Computed values

We ran vdW-DF-cx on Ir5Si [Cmmm] (on the lattice of Co5Si) and found that its electronic DOS in a window of about ±0.2 eV centered on the Fermi energy is 0.520 states/eV per atom.
When VO4B [R3m, No. 160] is calculated with r2SCAN+U, the magnetic moment is 0.00 μ_B/atom.
We ran HSE06 on O on As's site next to Se on As's site in zinc-blende GaAs [F-43m] (remark: the host may rearrange around O_As–Se_As(0)) and found that its metastable (0/+) defect level above the top of the valence band is 0.14 eV and its metastable (0/+) defect level below the bottom of the conduction band is 1.21 eV.
When Ag2PdGeSe4 [I-4] is calculated with r2SCAN+rVV10, the unscreened Drude ħω_p is 2.65 eV, the lowest plasmon energy ħω_pl is 14.39 eV, the solar absorptance αs (opaque) is 62 %, the daylight transmission at 10 nm thickness is 65 %, the width of the energy range where the principal components of Re ε differ in sign is 0.00 eV and the interband ε2 averaged over 800–2500 nm is 14.
We ran r²SCAN on Ac2O2CN2 [P-3m1, No. 164] and found that its E_above_hull is 0.0 meV per atom, its cohesive energy of the solid is 6.57 eV atom⁻¹, its density is 6.81 g/cc and its SOC-corrected formation energy is -2.287 eV atom⁻¹.
When non-crystalline Mo34W16Ti10B40 is calculated with r²SCAN (remark: a learned potential made the glass), the density is 9.77 g/cc.
When Li4O3H3Br [P21/m, No. 11] is calculated with r²SCAN, the root-mean-square displacement of lithium atoms along a at 298 K is 0.137 Å, the root mean square displacement (RMSD) of Li along the crystallographic b axis at 298 K is 0.148 Å, the rms displacement of Li along c at 298 K is 0.157 Å, the root-mean-square displacement of oxygen atoms along a at 298 K is 0.125 Å, the root mean square displacement (RMSD) of O along the crystallographic b axis at 298 K is 0.135 Å and the rms displacement of O along c at 298 K is 0.144 Å.
When Pd3YS4 [Pm-3n, No. 223] is calculated with r²SCAN, the bulk modulus B is 116 GPa.
When the lanthanum self-interstitial (La_i) in La3SbS6 [Cmc21, No. 36] (in the growth that favours it most) is calculated with r2SCAN+rVV10 with HSE06 band edges (remark: further charges may be stable), the formation energy (EF = Eg/2) is 2.79 eV.
We ran r²SCAN on Pt2Ni3 [R-3m, No. 166] and found that its bulk modulus B is 223 GPa.
When Pd2CuRb3F9 [C2/m, No. 12] is calculated with r2SCAN+U, the ΔHf is -2.23 eV atom⁻¹.
We ran r2SCAN+U on a chemically disordered alloy of NiFeGeO4 [Fd-3m, No. 227] and found that its ΔHf is -1.65 eV atom⁻¹.